First-principles data

crystal  symmetry  functional  result
A15 V3Ga  -  GGA-PBE  unit cell volume 110.5 Å³; number of atoms in the cell 8
NbMoS4  P-6m2  GFN1-xTB (tight binding)  unit cell volume (Z = 1) 102.3 Å³
TiSiSe  I4/mmm  r2SCAN+rVV10  unit cell volume (12 atoms) 209.2 Å³; volume per atom 17.43 Å³
AlBNAs  P3m1  SevenNet-0 (machine-learned potential)  unit cell volume 50.44 Å³; number of atoms in the cell 4
Zn2SnGeO6  R3  GGA-PBE  unit cell volume (hexagonal axes) 323.3 Å³; number of atoms in the cell 30
CrB-type NbB  Cmcm  PET-MAD-S 1.6 (machine-learned potential)  unit cell volume (Z = 4) 91.80 Å³
Pb5S3Se2  R-3m  HSE  unit cell volume (hexagonal axes) 830.0 Å³; number of atoms in the cell 30
Ca3Y  P4/nmm  GGA-PBEsol  unit cell volume (8 atoms) 301.5 Å³
MgCdZn3O5  Imm2  SevenNet-l3i5 (machine-learned potential)  unit cell volume 263.8 Å³; number of formula units Z 2
Y4FeAl  C2/m  r²SCAN  unit cell volume 631.2 Å³; number of formula units Z 4
MgAuSb  F-43m  PET-OMat-S (machine-learned potential)  unit cell volume 278.1 Å³; number of atoms in the cell 12
YFe3  R-3m  r²SCAN  unit cell volume (hexagonal axes, Z = 9) 566.6 Å³